First-principles data

| compound | space group | case | theory | remark | result |
|---|---|---|---|---|---|
| cubic NaRh2Al | #225 | - | r2SCAN meta-GGA | - | modulus of rigidity (G) 61 GPa; Young's modulus 160 GPa |
| monoclinic Mo2SbS2 | #11 | - | r2SCAN meta-GGA | - | ΔH_f -0.61 eV/atom |
| trigonal CaAcPuO6 | #163 | - | r2SCAN+U | - | E_hull 34 meV per atom; density ρ 6.84 g/cm3 |
| orthorhombic CaCoZn3 | #63 | - | r2SCAN meta-GGA | - | Fermi-level density of states 0.35 per eV per atom |
| orthorhombic vanadium(III) metaphosphate | #19 | - | r2SCAN+U | - | 300 K effective density of valence-band states N_V 1.2e+21 per cm³; energy offset ΔE to the next same-spin valence band 0.00 eV; energy separation between the spin-up and spin-down valence-band maxima 2.02 eV |
| trigonal HfMn2S6 | #164 | - | PBEsol+DMFT | - | largest persistent d-electron local moment in the paramagnet 3.240 μ_B; maximum short-time (τ = 0) d-shell moment 3.463 μ_B |
| hexagonal Zr2CAs | #194 | - | r2SCAN meta-GGA | - | ⟨ε_2^inter⟩ (800–2500 nm) 9.8 |
| monoclinic Ba7MnFe6F34 | #12 | - | r2SCAN+U | - | computed direct gap E_g^dir 1.82 eV |
| orthorhombic AgScGeS3 | #62 | - | r2SCAN meta-GGA | - | E_hull 83 meV per atom; cohesive energy (E_coh) 4.26 eV/atom; density ρ 4.26 g/cm3 |
| Hf3SSe3Te2 | Cm | -1.5% uniaxial strain along [010] | rev-vdW-DF2 | - | volume per atom 26.1 Å^3/atom |
| Mo5N6 | P63/mcm | - | DFT-LDA | - | computed band gap E_g 0.00 eV |
| monoclinic SrEu2UO6 | #14 | - | r2SCAN meta-GGA | - | D(E_F) with spin-orbit interaction 1.19 per eV per atom |
| cubic Ba6Sn2OS | #225 | - | r2SCAN+rVV10 | - | CIELAB lightness 71; CIE a* -4; yellowness (b*) 10; metric chroma C*_ab 10 |
| (111)-oriented D03 Ta3W surface | - | a half layer of Ta termination above Ta and W | r2SCAN meta-GGA | - | E_vac − E_F 3.90 eV |
| orthorhombic Y4As3Te | #47 | - | r2SCAN+rVV10 | - | electric field gradient (EFG) V_zz at tellurium nuclei -4.82 ×10²¹ V/m²; asymmetry parameter η of the Te EFG tensor 0.19 |
| rhombohedral RbBrCl2 | #166 | - | r2SCAN meta-GGA | - | CBM effective mass 1.15 m0 |
| orthorhombic YBiO3 | #62 | nitrogen at the oxygen position (N(O)), 8d site (0.18, 0.57, 0.66) | r2SCAN with HSE06 band edges | - | (3+/2+) charge transition level above the VBM 0.34 eV; (3+/2+) charge transition level below the CBM 3.60 eV; (0/−) charge transition level above the VBM 0.80 eV; (0/−) charge transition level below the CBM 3.14 eV |
| rhombohedral K3Na3NiF8 | #166 | - | r2SCAN+U shifted to the HSE06 gap | - | direct absorption onset at α = 1 μm⁻¹ 7.46 eV; computed offset of the absorption onset above the band gap 1.24 eV; direct absorption onset at α = 10 μm⁻¹ 7.80 eV; direct optical absorption coefficient α at λ = 589 nm 0.00 per μm; ideal solar cell efficiency η (thickness L = 0.5 μm, direct absorption) 0.0 % |
| tetragonal PtIn6 | #123 | neutral vacant platinum site (Va(Pt)), supercell of 28 atoms, under platinum-rich conditions | GGA-PBEsol | - | formation energy E_f 1.33 eV |
| tetragonal MgNbCo2 | #123 | - | r2SCAN meta-GGA | - | Nb quadrupolar coupling magnitude 29.8 MHz; highest ν_NQR(Nb) 4.97 MHz; electric field gradient (EFG) V_zz at cobalt nuclei -3.60 ×10²¹ V/m²; asymmetry parameter η of the Co EFG tensor 0.00; Co quadrupolar coupling magnitude 36.6 MHz; highest ν_NQR(Co) 7.84 MHz |
| trigonal ScTiSbO6 | #163 | vacant titanium site (Va(Ti)), at the chemical potential limit most favorable to the defect | r2SCAN with HSE06 band edges | - | midgap formation energy 5.29 eV |
| rhombohedral Na2CaCoCl6 | #146 | - | r2SCAN+U | - | volume per atom 23.8 Å^3/atom |
| orthorhombic WCu6Al5 | #65 | - | HSE06 hybrid DFT | - | computed band gap E_g 0.00 eV |
| ScRu2Al2 | P4/mbm | - | r2SCAN meta-GGA | - | Ru quadrupolar coupling magnitude 97.2 MHz; highest ν_NQR(Ru) 26.1 MHz; electric field gradient (EFG) V_zz at aluminum nuclei -0.86 ×10²¹ V/m²; asymmetry parameter η of the Al EFG tensor 0.63; Al quadrupolar coupling magnitude 3.03 MHz; highest ν_NQR(Al) 0.853 MHz |
| monoclinic Rb2GdYO4 | #10 | - | an estimate of Ce³⁺'s light (r2SCAN+U ΔSCF and a learned potential's force constants, scaled to measurement) | - | estimated Ce³⁺ 5d–4f photoluminescence (PL) energy 1.97 eV |
| C8H6N2O5W | P-1 | - | r2SCAN+rVV10 shifted to the HSE06 gap | - | long-wavelength index of refraction 2.02; ion-clamped dielectric constant 4.09; index of refraction n for 589 nm light 2.16; birefringence Δn at long wavelengths 0.248; birefringence value (Δn) at λ = 589 nm 0.335; Abbe value 9.6 |
| tetragonal CaPd2AsP | #107 | - | r2SCAN meta-GGA | - | closest As–P contact distance 2.32 angstrom; closest Pd–P contact distance 2.43 angstrom; closest Ca–As contact distance 3.18 angstrom |
| BaNi2Si | - | slab cut parallel to the (100) plane, ca. 10 Å thick, outermost barium exchanged for strontium | r2SCAN meta-GGA | - | DOS near E_F (about ±0.2 eV) 0.525 states/eV per atom |
| ZrAl2 | P6/mmm | - | GGA-PBEsol | without LO-TO splitting | top zone-centre optical mode 410 cm-1 |
| monoclinic ZnMnF4 | #9 | - | r2SCAN+U shifted to the HSE06 gap | - | index of refraction along b at a wavelength of 589 nm 1.54; refractive index at 589 nm for light polarized nearly perpendicular to the ab plane 1.54; index of refraction at 8° to the a-axis for a wavelength of 589 nm 1.55 |
| cubic GaN(110) deposited on skutterudite CoSb3(110) | - | - | r2SCAN+rVV10 | - | minimum interfacial distance 1.92 angstrom |
| tetragonal Sr2Pd3AgSn4 | #115 | - | r2SCAN meta-GGA | - | density ρ 7.55 g/cm3 |